K2AgU2Se6 in C2/m | r2SCAN+rVV10 | hole mass (along b): 0.57 m_e | hole mass (along a): 3.8 m_e
TiPtBi in R-3m | r2SCAN+rVV10 | electrons per atom (filled shells, Bi 6p): 3.5 | band centre from the Fermi level (filled shells, Bi 6p): -2.68 eV
TlGaAlP3 in P3m1, no. 156 | PBEsol | lowest optical phonon at the zone centre (negative if imaginary): 44.32 cm⁻¹
Nb2PS10 in P21212, no. 18, V_{P} | r2SCAN+rVV10 with HSE06 band edges (remark: further charges may be stable) | zero phonon line (electron capture at charge 0): 1.24 eV | relaxation energy (electron capture at charge 0): 0.18 eV | mean phonon energy (electron capture at charge 0): 44 meV | lower bound on the Huang Rhys factor (electron capture at charge 0): 4.2 | classical barrier to nonradiative capture (electron capture at charge 0): 1.52 eV | emission peak if radiative (electron capture at charge 0): 1.06 eV
LaTiP2 in R-3m, no. 166 | r2SCAN | states at the Fermi level: 0.56 per eV per atom
scheelite-type CaSeO4, O_{i}, chemical potentials set by the host's decomposition products | r2SCAN with HSE06 band edges | formation energy with Fermi level at valence band top (charge +1): 1.20 eV | formation energy with Fermi level at valence band top (charge 0): 3.00 eV | formation energy with Fermi level at valence band top (charge -1): 6.81 eV | formation energy with Fermi level at valence band top (charge -2): 10.40 eV
Ca3EuZr4O12 in Pm, no. 6 | r2SCAN | other spins edge below the valence band top: 4.03 eV | other spins edge above the conduction band bottom: 0.08 eV
Zr5Co4 in C2/m, no. 12 | r2SCAN | bulk modulus: 129 GPa
ordered Al0.75In0.25P0.25As0.25Sb0.5 in Cm, no. 8 | PBEsol | hole mass (harmonic mean over directions): 0.162 m_e | shear modulus (Hill average): 31.49 GPa | Young's modulus (Hill average): 80.57 GPa | highest zone-centre vibration of the computed cell: 386.8 cm⁻¹ | energy of mixing from In4PAsSb2 and Al4PAsSb2 in the I-42m structure: 1.670 meV/atom | Poisson's ratio (Hill average): 0.279
BaMg3S4 in P63/mmc, no. 194 | PBEsol | lowest optical phonon at the zone centre (negative if imaginary): 39.77 cm⁻¹ | mean electronic relative permittivity: 5.866 | long-wavelength refractive index (mean over directions): 2.422 | birefringence (extraordinary less ordinary index): 0.096
Ni2PdCu9 in P4/mmm, no. 123 | r2SCAN (remark: metallic, and in good metals electrons carry most of the heat) | bulk over shear modulus: 3.16 | longitudinal sound speed: 5.12 km/s | transverse sound speed: 2.41 km/s | mean sound speed: 2.72 km/s | Debye temperature: 358 K | minimum lattice thermal conductivity: 1.1 W/(m K)
Zr2CoRu5B2 in P4/mbm, no. 127 | r2SCAN | electrons per atom (filled shells, B 2p): 2.5 | band centre from the Fermi level (filled shells, B 2p): -4.12 eV
Y2CoOs3Si4 in P42/nnm, no. 134, V_{Y}^0, Y-rich conditions | r2SCAN | defect formation energy: 5.12 eV
CuS3Br in Pmna, no. 53 | r2SCAN+SOC | valence spin splitting: 0.00 meV | valence spin splitting coefficient α: 0.00 eV Å | conduction spin splitting: 0.00 meV | conduction spin splitting coefficient α: 0.00 eV Å
double perovskite Sr2YbSbO6 | r2SCAN shifted to the HSE06 gap | onset of direct absorption at 1 per μm: 5.05 eV | calculated onset above band gap: 0.04 eV | onset of direct absorption at 10 per μm: 8.92 eV | direct absorption at 589 nm: 0.00 per μm | efficiency of an ideal solar cell 0.5 μm thick by direct absorption: 0.0 %
ST12 Ge, electron transport | r2SCAN+SOC (remark: The undoped crystal's own electrons and holes change the coefficient by 10 μV/K or more up to 10¹⁸ per cm³ at 900 K, and the second set's often at heavier doping and lower temperature too. Those values hang on the gap, and on giving electrons and holes the same relaxation time. r2SCAN usually makes a gap too narrow. HSE06 gives these bands a gap of 0.93 eV) | Seebeck coefficient at 600 K (doping 1e+18 per cm³): -446 μV/K | Seebeck coefficient at 600 K (doping 1e+19 per cm³): -261 μV/K | Seebeck coefficient at 600 K (doping 1e+20 per cm³): -144 μV/K | Seebeck coefficient at 600 K (doping 1e+21 per cm³): -99 μV/K